| formula | symmetry | functional | result |
|---|---|---|---|
| monoclinic Si8GeC3 | Pm | GGA-PBEsol | cell volume V (Z = 1) 181.5 Å³ |
| orthorhombic ZnCd3Te2Se2 | Cmm2 | GGA-PBEsol | cell volume V 466.8 Å³; number of formula units Z 2; volume per atom 29.18 Å³ |
| L12 Au3Ni | Pm-3m | GGA-PBE | cell volume V 66.03 Å³; number of atoms in the cell 4 |
| monoclinic ZnHf6N3 | P21/m | r²SCAN+rVV10 | cell volume V (Z = 2) 302.0 Å³; volume per atom 15.10 Å³ |
| tetragonal Gd3ZrO | P-4m2 | MACE-MPA-0 (machine-learned potential) | cell volume V (Z = 1) 116.5 Å³; volume per atom 23.29 Å³ |
| Pd3CuGa2 | P4/mmm | r²SCAN-L | cell volume V 85.80 Å³; number of formula units Z 1 |
| rhombohedral La2O3 | R-3c | HSE | cell volume V (hexagonal axes, 30 atoms) 526.5 Å³ |
| tetragonal CdAl2S4 | I4/m | N12-SX | cell volume V 326.9 Å³; number of formula units Z 2 |
| orthorhombic AgCuIn2 | Amm2 | GGA-PBEsol | cell volume V (Z = 2) 149.9 Å³; volume per atom 18.74 Å³ |
| tetragonal Au4GaAl3 | P4/mmm | MS1 | cell volume V 128.9 Å³; number of formula units Z 1 |
| trigonal Zn6S5Te | P3m1 | revPBE | cell volume V 272.6 Å³; number of atoms in the cell 12 |
| HfGeTe4 | Cmc21 | HSE06+D3 | cell volume V 652.8 Å³; number of formula units Z 4 |
| Pd2Co3In2 | C2/m | GGA-PBEsol | cell volume V 201.1 Å³; number of atoms in the cell 14 |
| ZnO | - | SCAN | cell volume V (4 atoms) 47.18 Å³ |
| orthorhombic MoCo2B4 | Immm | SevenNet-0 (machine-learned potential) | cell volume V (14 atoms) 116.1 Å³ |
| cubic CoHfF6 | Fm-3m | PET-OMat-S (machine-learned potential) | cell volume V (Z = 4) 531.7 Å³ |
| monoclinic Sb2STe2 | Cm | LDA | cell volume V 557.6 Å³; number of formula units Z 4 |
| hexagonal YCr6Ge6 | P6/mmm | GGA-PBE | cell volume V 187.8 Å³; number of atoms in the cell 13 |
| rhombohedral La2HgThO6 | R-3m | HSE | cell volume V (hexagonal axes) 522.6 Å³; number of atoms in the cell 30; volume per atom 17.42 Å³ |
| Ba2CrO5 | C2/m | r²SCAN | cell volume V (Z = 4) 580.8 Å³ |
| monoclinic Zr2TaC2 | C2/c | MACE-MPA-0 (machine-learned potential) | cell volume V (20 atoms) 293.0 Å³; volume per atom 14.65 Å³ |
| orthorhombic TaTiSi2 | Amm2 | r²SCAN+SOC | cell volume V (Z = 2) 119.0 Å³ |
| Cs3AuBr2 | I4/mmm | revTPSS | cell volume V 600.0 Å³; number of atoms in the cell 12 |
| Ta2NbSn2 | P4/mbm | HISS | cell volume V (10 atoms) 193.1 Å³ |
| monoclinic WReS2Te2 | Cm | rVV10 | cell volume V (24 atoms) 539.7 Å³; volume per atom 22.49 Å³ |
| MgHg4Te5 | R3m | GGA-PBEsol | cell volume V (hexagonal axes) 1028 Å³; number of formula units Z 3 |
| monoclinic Ba3Pd3Ga | C2/m | r²SCAN | cell volume V 822.9 Å³; number of formula units Z 4 |
| B1 AlP | - | optB88-vdW | cell volume V (8 atoms) 131.8 Å³; volume per atom 16.47 Å³ |
| Cd3PbS2Te2 | R3m | GGA-PBEsol | cell volume V (hexagonal axes, 24 atoms) 745.8 Å³ |
| rhombohedral RbF | R3m | r²SCAN+rVV10 | cell volume V (hexagonal axes) 260.3 Å³; number of formula units Z 6 |
| tetragonal KLaTi2O6 | I-42m | PET-OMat-S (machine-learned potential) | cell volume V (Z = 2) 243.0 Å³ |
| trigonal Si3GeO8 | P3m1 | SevenNet-0 (machine-learned potential) | cell volume V 218.2 Å³; number of formula units Z 1 |